{"formula": "RuCoPtSi6", "sg": "P3m1", "xc": "PBEsol", "unit cell volume (Z = 1) [Å³]": 129.2}
{"formula": "BaRh3In2", "sg": "P6/mmm", "xc": "r2SCAN", "unit cell volume (6 atoms) [Å³]": 126.1, "volume per atom [Å³]": 21.01}
{"formula": "MoTaC2", "sg": "P-3m1", "xc": "MACE-MPA-0 (machine-learned potential)", "unit cell volume [Å³]": 44.21, "number of formula units Z": 1, "volume per atom [Å³]": 11.05}
{"formula": "α-CuV2O6", "sg": "P-1", "xc": "r²SCAN+rVV10", "unit cell volume (Z = 1) [Å³]": 96.03}
{"formula": "wurtzite AlP", "xc": "vdW-DF-C09", "unit cell volume (Z = 2) [Å³]": 83.71, "volume per atom [Å³]": 20.93}
{"formula": "V3Re", "sg": "Fm-3m", "xc": "r2SCAN", "unit cell volume (16 atoms) [Å³]": 215.2}
{"formula": "tetragonal MoSi2", "xc": "PET-OMat-S (machine-learned potential)", "unit cell volume [Å³]": 81.38, "number of atoms in the cell": 6}
{"formula": "TiSiO4", "sg": "Imm2", "xc": "r2SCAN", "unit cell volume (24 atoms) [Å³]": 503.3, "volume per atom [Å³]": 20.97}
{"formula": "HgCdBe2Te4", "sg": "I-4", "xc": "r2SCAN", "unit cell volume [Å³]": 450.6, "number of atoms in the cell": 16}
{"formula": "CaTaIr2Al", "sg": "I-4m2", "xc": "r2SCAN", "unit cell volume [Å³]": 192.5, "number of atoms in the cell": 10}
{"formula": "Hf3SiO8", "sg": "Immm", "xc": "r2SCAN", "remark": "doubtful: two programs disagree under PBEsol", "unit cell volume (24 atoms) [Å³]": 268.6, "volume per atom [Å³]": 11.19}
{"formula": "Er2Mg3In3", "sg": "Pmmm", "xc": "r²SCAN+rVV10", "unit cell volume [Å³]": 186.2, "number of formula units Z": 1}